Na32 O15 in No. 229 by r2SCAN meta-GGA -> formation energy -1.27 eV atom⁻¹